First-principles data

intermetallic Fe₄CoAl₅ (space group P4/mmm) by DFT-r2SCAN => calculated E_g 0.00 eV
magnesium cadmium sulfide (MgCd₂S₃) (space group Cmc2₁) by G0W0 with spin-orbit coupling => calculated E_g 3.38 eV
intermetallic HfTi₂Zn₂Al₂ (space group Cm), Cm configuration, 50% heteroatomic pairs by DFT-PBEsol => calculated E_g 0.00 eV
Ba₆CoSc₂Ta₃O₁₈ (space group P6̄m2) by DFT-HSE06 => calculated E_g 3.43 eV
tantalum indium selenide (Ta₃In₂Se₆) (space group R32) by DFT-PBEsol => calculated E_g 0.00 eV
SnS (space group Pnma) by DFT-HSE06 => calculated E_g 0.94 eV; vs experimental value: band gap 1.09 eV (orthorhombic, 300 K)
lanthanum phosphide (LaP₅) (space group P2₁/m) by DFT-HSE06 => calculated E_g 0.60 eV
titanium molybdenum silicide (TiMoSi) (space group Pnma), (001) surface plane, 4.0 Å slab by HISS => calculated E_g 0.00 eV